SnPtLa (P-6m2), -3.6% equibiaxial strain in (11-20) by r2SCAN (remark: doubtful) => E_strain 20.46 meV/atom
H6SeSBr2 (R3m), -0.5% biaxial strain in the (0001) plane by rev-vdW-DF2 => E_strain 0.082 meV/atom, mean in-plane stress σ_∥ (positive = tensile) -0.151 GPa
dhcp palladium, -0.8% [11-20] uniaxial strain by MEAM (force field) => E_strain 0.481 meV/atom, uniaxial normal stress (compression negative) -1.338 GPa
Al2GaAs3 (P3m1), +0.8% equibiaxial strain in (11-20) by LDA => E_strain 1.327 meV/atom, mean in-plane stress σ_∥ (positive = tensile) 1.234 GPa
Ga2Cd2O5 (R3m), shear strain of +1.8% between the [0001] and [11-20] directions by BEEF-vdW => E_strain 0.292 meV/atom, σ_shear 0.394 GPa
Al2GaPAs2 (P3m1), +2.4% equibiaxial strain in (0001) by PBEsol => E_strain 12.51 meV/atom, mean in-plane stress σ_∥ (positive = tensile) 3.755 GPa
Al2Fe5Cr (I4/mmm), -2.4% [001] uniaxial strain by PBEsol => E_strain 3.959 meV/atom, uniaxial normal stress (compression negative) -5.245 GPa
Lu2Ba2O5 (P4/mmm), -3% equibiaxial strain in (001) by PBEsol => E_strain 22.69 meV/atom, mean in-plane stress σ_∥ (positive = tensile) -7.205 GPa